DFT results

| formula | symmetry | method | remark | result |
|---|---|---|---|---|
| Ir2HfGa | I4/mmm | r²SCAN | - | plasma energy ħω_p 5.57 eV; Fermi velocity vF (rms) 9.54 ×10⁵ m/s; resistivity–mean free path product (ρλ) 15.3 ×10⁻¹⁶ Ω m²; smallest principal plasma frequency 2.38 eV; maximum plasma frequency 9.05 eV; resistivity–mean free path product along the best axis 5.90 ×10⁻¹⁶ Ω m² |
| calcium magnesium orthosilicate olivine | - | r²SCAN | - | lattice thermal conductivity along the most conductive direction at 300 K (r2SCAN) 7.74 W/m-K |
| LaRh₂(110) [Fd3̄m] deposited on TiPtGe(110) [F4̄3m] | - | r2SCAN+rVV10 with HSE06 band edges | this method failed a lab check: a barrier's change between two metals on one substrate | n-type SBH 0.897 eV; p-type SBH 0.608 eV |
| amorphous Sb-Se (42 at.% Se, balance Sb) | - | r2SCAN+rVV10 | a learned potential made the glass | mass density ρm 5.621 g cm⁻³; tensile modulus 25.342 GPa; average coordination number 2.753; mean bond length 2.747 angstrom; ΔEf -0.079 eV atom⁻¹ |
| cubic ZnPtMnCr | F4̄3m | r²SCAN | - | unscreened Drude ħω_p 5.09 eV; energy of the lowest-lying plasmon 14.31 eV; solar absorptance at zero transmittance 46 %; daylight transmittance of a 10 nm film 29 %; avg. Im ε_inter for λ from 800 to 2500 nm 20 |
| trigonal Ga₂Li₂MgSr | P3̄m1 | PET-OMat-S (machine-learned potential) | - | B0 30 GPa |
| (UO2)2(C2O4)(OH)2·2H2O | P-1 | r2SCAN+rVV10 | - | effective hole mass 2° away from the [101̄] direction 1.7 m₀; hole effective mass at 3° from the b axis 7.3 m₀; effective hole mass 18° away from the [101] direction 21 m₀ |
| tetragonal In₂Cu₂PdCoZr₂ | P4̄m2 | r2SCAN + SOC | - | m_orb(Zr) for M ∥ a 0.000 μB; m_orb(Co) for M ∥ a 0.067 μB; orbital moment μL of Zr for spins parallel to the c axis -0.002 μB; orbital moment μL of Co for spins parallel to the c axis 0.064 μB |